Calculated properties

r2SCAN gives rhombohedral Ca$_2$YSbO$_6$ (R3) a n(Y 4d) per atom summed over filled states of 1.3, an yttrium 4d band centre (filled states only, valence band top at zero) of -2.12 eV, a n(Sb 5s) per atom summed over filled states of 0.7, an antimony 5s band centre (filled states only, valence band top at zero) of -6.96 eV, a n(Sb 5p) per atom summed over filled states of 1.1 and an antimony 5p band centre (filled states only, valence band top at zero) of -3.78 eV. r2SCAN gives Sc3CoSn3 (C2/m) a n(Sc 3d) per atom summed over filled states of 1.9, an occupied Sc 3d band center relative to the Fermi level of -1.64 eV, a n(Co 3d) per atom summed over filled states of 7.9, an occupied Co 3d band center relative to the Fermi level of -1.77 eV, a n(Sn 5s) per atom summed over filled states of 1.4 and an occupied Sn 5s band center relative to the Fermi level of -7.83 eV. r2SCAN gives hexagonal La$_2$Pd$_2$GeBi (P$\bar{6}$m2) a n(La 5d) per atom summed over filled states of 1.9, an occupied La 5d band center relative to the Fermi level of -2.02 eV, a n(La 4f) per atom summed over filled states of 0.2, an occupied La 4f band center relative to the Fermi level of -1.32 eV, a n(Pd 4d) per atom summed over filled states of 9.3 and an occupied Pd 4d band center relative to the Fermi level of -2.87 eV. r2SCAN predicts that hexagonal Mg$_3$AgAl$_3$Ge$_2$ (P$\bar{6}$2m) has a n(Ag 4d) per atom summed over filled states of 9.7, an occupied Ag 4d band center relative to the Fermi level of -6.52 eV, a n(Al 3p) per atom summed over filled states of 2.6, an occupied Al 3p band center relative to the Fermi level of -4.16 eV, a n(Ge 4s) per atom summed over filled states of 1.4 and an occupied Ge 4s band center relative to the Fermi level of -9.08 eV. r2SCAN gives orthorhombic Sc$_6$Ge$_5$ (Ibam) a n(Sc 3d) per atom summed over filled states of 1.8, an occupied Sc 3d band center relative to the Fermi level of -1.66 eV, a n(Ge 4s) per atom summed over filled states of 1.4, an occupied Ge 4s band center relative to the Fermi level of -8.27 eV, a n(Ge 4p) per atom summed over filled states of 3.2 and an occupied Ge 4p band center relative to the Fermi level of -2.13 eV. r2SCAN+U gives monoclinic cobalt hydroxychloride (Co$_2$(OH)$_3$Cl) (C2/m) a n(Cl 3p) per atom summed over filled states of 5.6 and a chlorine 3p band centre (filled states only, valence band top at zero) of -3.15 eV. r2SCAN predicts that orthorhombic MoSb$_2$ (Cmc2$_1$) has a n(Mo 4d) per atom summed over filled states of 5.7, an occupied Mo 4d band center relative to the Fermi level of -2.18 eV, a n(Sb 5s) per atom summed over filled states of 1.6, an occupied Sb 5s band center relative to the Fermi level of -9.80 eV, a n(Sb 5p) per atom summed over filled states of 3.2 and an occupied Sb 5p band center relative to the Fermi level of -3.61 eV. r2SCAN predicts that orthorhombic Ag$_2$Au$_6$Ga (Immm) has a n(Ag 4d) per atom summed over filled states of 9.9, an occupied Ag 4d band center relative to the Fermi level of -4.23 eV, a n(Au 5d) per atom summed over filled states of 9.7, an occupied Au 5d band center relative to the Fermi level of -4.41 eV, a n(Ga 4s) per atom summed over filled states of 1.4 and an occupied Ga 4s band center relative to the Fermi level of -6.92 eV. r2SCAN predicts that cubic NbV$_4$In (F$\bar{4}$3m) has a n(Nb 4d) per atom summed over filled states of 4.4, an occupied Nb 4d band center relative to the Fermi level of -1.74 eV, a n(V 3d) per atom summed over filled states of 4.0, an occupied V 3d band center relative to the Fermi level of -1.52 eV, a n(In 5s) per atom summed over filled states of 1.1 and an occupied In 5s band center relative to the Fermi level of -6.73 eV. r2SCAN gives Ca2Pt4Zn3 (Cmce) a n(Pt 5d) per atom summed over filled states of 9.4, an occupied Pt 5d band center relative to the Fermi level of -3.09 eV, a n(Zn 3d) per atom summed over filled states of 10 and an occupied Zn 3d band center relative to the Fermi level of -7.25 eV. r2SCAN+rVV10 predicts that triclinic C$_{20}$H$_{10}$CoN$_{12}$ (P$\bar{1}$) has a n(Co 3d) per atom summed over filled states of 7.2, a cobalt 3d band centre (filled states only, valence band top at zero) of -2.07 eV, a n(C 2p) per atom summed over filled states of 2.7, a carbon 2p band centre (filled states only, valence band top at zero) of -5.58 eV, a n(N 2p) per atom summed over filled states of 3.4 and a nitrogen 2p band centre (filled states only, valence band top at zero) of -4.93 eV. r2SCAN gives tetragonal Sr$_2$Zn$_3$Ga$_5$ (P$\bar{4}$m2) a n(Zn 3d) per atom summed over filled states of 10, an occupied Zn 3d band center relative to the Fermi level of -7.47 eV, a n(Ga 4s) per atom summed over filled states of 1.3, an occupied Ga 4s band center relative to the Fermi level of -6.25 eV, a n(Ga 4p) per atom summed over filled states of 2.6 and an occupied Ga 4p band center relative to the Fermi level of -2.99 eV. r2SCAN+rVV10 predicts that monoclinic La$_6$SbP$_2$Te$_3$ (C2/m) has a n(La 5d) per atom summed over filled states of 2.1, a n(La 4f) per atom summed over filled states of 0.2, an occupied La 4f band center relative to the Fermi level of -2.21 eV, a n(Sb 5s) per atom summed over filled states of 1.4, an occupied Sb 5s band center relative to the Fermi level of -9.18 eV and a n(Sb 5p) per atom summed over filled states of 3.7. r2SCAN+rVV10 predicts that orthorhombic C$_2$H$_8$AgAsF$_6$N$_2$ (Pnma) has a n(Ag 4d) per atom summed over filled states of 9.8, a silver 4d band centre (filled states only, valence band top at zero) of -1.91 eV, a n(C 2p) per atom summed over filled states of 2.9, a carbon 2p band centre (filled states only, valence band top at zero) of -5.65 eV, a n(As 4s) per atom summed over filled states of 0.6 and an arsenic 4s band centre (filled states only, valence band top at zero) of -12.13 eV. r2SCAN predicts that orthorhombic SrCuP$_2$ (Fmm2) has a n(Cu 3d) per atom summed over filled states of 9.7, an occupied Cu 3d band center relative to the Fermi level of -3.17 eV, a n(P 3p) per atom summed over filled states of 4.1 and an occupied P 3p band center relative to the Fermi level of -2.90 eV. r2SCAN gives cubic YMgAu$_2$ (Fm$\bar{3}$m) a n(Y 4d) per atom summed over filled states of 2.5, an occupied Y 4d band center relative to the Fermi level of -2.71 eV, a n(Au 5d) per atom summed over filled states of 9.7 and an occupied Au 5d band center relative to the Fermi level of -4.91 eV. r2SCAN predicts that orthorhombic Sc$_4$MnGe$_8$ (Pmm2) has a n(Ge 4p) per atom summed over filled states of 2.9 and an occupied Ge 4p band center relative to the Fermi level of -3.30 eV. r2SCAN predicts that tetragonal CaPtCuGa$_2$ (P4/nmm) has a n(Ga 4p) per atom summed over filled states of 2.5 and an occupied Ga 4p band center relative to the Fermi level of -3.15 eV. r2SCAN predicts that Pd3AuIn (Cmcm) has a n(Pd 4d) per atom summed over filled states of 9.4, an occupied Pd 4d band center relative to the Fermi level of -2.50 eV, a n(Au 5d) per atom summed over filled states of 9.7, an occupied Au 5d band center relative to the Fermi level of -4.43 eV, a n(In 5s) per atom summed over filled states of 1.2 and an occupied In 5s band center relative to the Fermi level of -6.09 eV. r2SCAN+rVV10 predicts that triclinic C$_{38}$H$_{30}$Ge$_2$O$_2$Pt (P$\bar{1}$) has a n(Pt 5d) per atom summed over filled states of 8.7, a platinum 5d band centre (filled states only, valence band top at zero) of -3.28 eV, a n(Ge 4s) per atom summed over filled states of 1.1, a germanium 4s band centre (filled states only, valence band top at zero) of -8.25 eV, a n(Ge 4p) per atom summed over filled states of 2.1 and a germanium 4p band centre (filled states only, valence band top at zero) of -2.77 eV. r2SCAN predicts that IrTe2 (C2/m) has a n(Ir 5d) per atom summed over filled states of 8.0, an occupied Ir 5d band center relative to the Fermi level of -3.36 eV, a n(Te 5s) per atom summed over filled states of 1.8, an occupied Te 5s band center relative to the Fermi level of -12.27 eV, a n(Te 5p) per atom summed over filled states of 4.0 and an occupied Te 5p band center relative to the Fermi level of -4.18 eV. r2SCAN+rVV10 gives orthorhombic Ba$_3$ZnIn (Cmcm) a n(In 5p) per atom summed over filled states of 3.3 and an occupied In 5p band center relative to the Fermi level of -0.86 eV. r2SCAN+rVV10 predicts that Tl3Bi2TiTe6 (C2/m) has a n(Ti 3d) per atom summed over filled states of 2.7, a titanium 3d band centre (filled states only, valence band top at zero) of -1.89 eV, a n(Te 5s) per atom summed over filled states of 1.8, a tellurium 5s band centre (filled states only, valence band top at zero) of -11.40 eV, a n(Te 5p) per atom summed over filled states of 4.4 and a tellurium 5p band centre (filled states only, valence band top at zero) of -2.88 eV. r2SCAN gives monoclinic CsReOF$_6$ (P2$_1$/c) a n(F 2p) per atom summed over filled states of 5.5 and a fluorine 2p band centre (filled states only, valence band top at zero) of -2.22 eV.